Computed values

crystal  space group  theory  result
K2UO4 (potassium monouranate)  Pbam, #55  r2SCAN  net magnetic moment 0.00 μB per formula unit
ZnTiH2Se4  P-1  r²SCAN+D4  net magnetic moment 0.00 μB per formula unit
ZnCoAl4O8  F-43m  r²SCAN+U  total magnetic moment 0.00 μB/formula unit
hexagonal dinickel phosphide  -  MS2  net moment per formula unit 0.00 μB